Calculated properties

| Compound | Space group | Functional | Result |
|---|---|---|---|
| Sr2IrPb6 | Fm-3m | DFT-r2SCAN | volume of the conventional unit cell 1099 Å³; number of formula units Z 4; volume per atom 30.52 Å³ |
| YZrNbN$_3$ | R3m | r2SCAN+rVV10 | unit cell volume (hexagonal axes) 220.1 Å³; number of atoms in the cell 18 |
| LiMg2Si4N7 | P21 | DFT-HSE06 | cell volume 283.6 Å³; number of formula units Z 2 |
| Na2InGaTe4 | I-42m | WC | cell volume V 569.6 Å³; number of formula units Z 2 |